Calculated properties

Co2AgAl (P3m1), (11-20) surface, 5.4 Å film / HSE06 hybrid DFT / density of electronic states g(E) within roughly 0.2 eV on either side of the Fermi level 0.270 states/eV per atom / spin polarization ratio near the Fermi energy 3.09 % / maximum local spin moment 2.114 μB
Ru2CuAl3 (Cmmm) / DFT-LDA / density of electronic states g(E) within roughly 0.2 eV on either side of the Fermi level 0.324 states/eV per atom
Zr2InS (R3m) / HSE06 hybrid DFT / density of electronic states g(E) within roughly 0.2 eV on either side of the Fermi level 0.421 states/eV per atom / mean carrier speed at the Fermi energy 4.890 10⁵ m/s
trigonal Pt₂ZnGe₂(11-20) (P-3m1), t_film = 8.6 Å / HISS / density of electronic states g(E) within roughly 0.2 eV on either side of the Fermi level 0.212 states/eV per atom
trigonal AlGeSb (P-3m1), lattice fixed to that of GaGeSb / GGA-PBEsol / density of electronic states g(E) within roughly 0.2 eV on either side of the Fermi level 0.072 states/eV per atom
monoclinic Pd₈Au₂Te(100) (C2/m), t_film = 13.7 Å / BLYP / density of electronic states g(E) within roughly 0.2 eV on either side of the Fermi level 0.794 states/eV per atom
trigonal Nb₄TaMo (P-3m1) / SG4 / density of electronic states g(E) within roughly 0.2 eV on either side of the Fermi level 1.234 states/eV per atom
Nb₂GaC MAX phase, (10-10)-plane biaxial strain: +2.4% / r²SCAN+D3(BJ)-ATM / density of electronic states g(E) within roughly 0.2 eV on either side of the Fermi level 0.428 states/eV per atom / energy difference ΔE with respect to the unstrained lattice 17.77 meV/atom / mean in-plane normal stress in the tension-positive convention 8.062 GPa